{"compound": "WTiSiGe", "space_group": "Pmm2", "method": "PBEsol", "unit cell volume (8 atoms) [Å³]": 119.0, "volume per atom [Å³]": 14.88}